Bi2AgPO6 in P2/m, No. 10 was studied in r²SCAN (remark: doubtful: the cell and its end members may not have kept one structure), where its energy of mixing ΔE_mix (reference states: AgBi3O6 and AgP3O6, both in space group P2/m) equals 406.3 meV/atom.